With PBEsol+DMFT, we obtain for hexagonal Fe6 Ga1 Si1 (P-6m2) a Sommerfeld coefficient γ of 170.80 mJ/(mol K²).
Experimentally, BaO (Fm-3m) has a heat capacity of 47.45 J/(mol K) (298 K). With r²SCAN, we obtain for rock-salt BaO (Fm-3m) a constant-volume heat capacity (Cv, 50 K) of 17.6 J/(mol K), a constant-volume heat capacity (Cv, 100 K) of 33.2 J/(mol K), a constant-volume heat capacity (Cv, 200 K) of 43.8 J/(mol K), a constant-volume heat capacity (Cv, 298 K) of 47.0 J/(mol K), a constant-volume heat capacity (Cv, 600 K) of 49.2 J/(mol K) and a constant-volume heat capacity (Cv, 1000 K) of 49.6 J/(mol K).
With r²SCAN, we obtain for Nb4SiC3 (P63/mmc) an E_hull of 57 meV/atom, a crystal binding energy relative to isolated atoms of 7.27 eV/atom, a D(E_F) of 0.45 per eV per atom, a band value of the electronic specific heat coefficient of 8.48 mJ/(mol K²) and a density of 7.19 g/cm3.
Calculations on hexagonal Ca2 O4 Sn1 (P-62m) with r2SCAN, harmonic, at constant volume yield a harmonic vibrational heat capacity at 298 K calculated with r2SCAN of 140.0 J/(mol K).
Calculations on rhombohedral Au6 Ba2 Cu1 Si1 (R-3m) with r²SCAN yield an E_hull of 33 meV/atom, a crystal binding energy relative to isolated atoms of 3.85 eV/atom, a D(E_F) of 0.44 per eV per atom, a band value of the electronic specific heat coefficient of 10.3 mJ/(mol K²), a density of 10.98 g/cm3 and a formation enthalpy with spin-orbit coupling of -0.533 eV/atom.
With r2SCAN+U+rVV10, we obtain for α-VO(SO4) a constant-volume heat capacity (Cv, 50 K) of 12.6 J/(mol K), a constant-volume heat capacity (Cv, 100 K) of 41.3 J/(mol K), a constant-volume heat capacity (Cv, 200 K) of 83.3 J/(mol K), a constant-volume heat capacity (Cv, 298 K) of 109.9 J/(mol K), a constant-volume heat capacity (Cv, 600 K) of 148.4 J/(mol K) and a constant-volume heat capacity (Cv, 1000 K) of 163.8 J/(mol K).
With r²SCAN, we obtain for cubic B12 Eu1 Na1 (Fm-3m) an E_hull of 0.0 meV/atom, a crystal binding energy relative to isolated atoms of 5.88 eV/atom, a D(E_F) of 0.13 per eV per atom, a band value of the electronic specific heat coefficient of 4.2 mJ/(mol K²) and a density of 3.55 g/cm3.
In experiments on Mo2C (phase not stated), the heat capacity is 60.2 J/(mol K) (298.15 K). With r²SCAN, we obtain for orthorhombic Mo2C a C_p(300 K) of 60.6 J/(mol K), a specific heat capacity at 300 K of 0.297 J/(g K) and an electronic specific heat C_el of 1.2 J/(mol K).